Within r2SCAN, AgAu<sub>5</sub>Ge (space group P4/mmm) is found to have a minimum Au–Ge interatomic distance of 2.63 Å, a minimum Ag–Au interatomic distance of 2.90 Å and a d<sub>NN</sub>(Au–Au) of 2.90 Å. Ag<sub>5</sub>AsSe<sub>4</sub> (space group P1) was studied in r²SCAN + SOC (remark: The undoped crystal's own electrons and holes change the coefficient by 10 μV/K or more up to 10¹⁸ per cm³ at 900 K, and the second set's often at heavier doping and lower temperature too. Those values hang on the gap, and on giving electrons and holes the same relaxation time. r2SCAN usually makes a gap too narrow. HSE06 gives these bands a gap of 1.52 eV), where its thermopower S (undoped, T = 600 K) equals -428 μV K⁻¹ and its thermopower S (undoped, T = 900 K) equals -345 μV K⁻¹.